Calculated properties

- matlockite-type SrClF (P4/nmm): vdW-DF2 conventional cell volume 126.1 Å³, number of atoms in the cell 6
- SbTe2 (P-3m1): vdW-DF3-opt2 conventional cell volume 95.04 Å³, number of atoms in the cell 3
- cubic Sc2O3 (Ia-3): DFT-r2SCAN conventional cell volume (Z = 16) 950.4 Å³
- fluorite-type SrBr2: PET-OMAD-S (machine-learned potential) conventional cell volume (12 atoms) 389.8 Å³, volume per atom 32.48 Å³
- LaTaO4 (P2/c): DFT-PBE conventional cell volume 168.7 Å³, number of atoms in the cell 12, volume per atom 14.06 Å³
- KCaScF6 (P-6): DFT (LDA) conventional cell volume (Z = 1) 103.4 Å³
- ThUBiN (P4/nmm): DFT-r2SCAN conventional cell volume (8 atoms) 196.6 Å³
- In7Pd2Y3 (R-3m): DFT-PBEsol conventional cell volume (hexagonal axes, 36 atoms) 812.1 Å³, volume per atom 22.56 Å³